* Y3MnRh8 (space group R3m): DFT-r2SCAN E_above_hull 37 meV per atom, cohesive energy (E_coh) 5.55 eV/atom, Fermi-level density of states 0.57 per eV per atom, unenhanced Sommerfeld coefficient γ 16.0 mJ/(mol K²), ρ 9.28 g/cm3
* MoFe2 (space group Fd-3m, cubic): DFT-r2SCAN E_above_hull 149 meV per atom, cohesive energy (E_coh) 4.84 eV/atom, Fermi-level density of states 1.00 per eV per atom, unenhanced Sommerfeld coefficient γ 7.11 mJ/(mol K²), ρ 8.85 g/cm3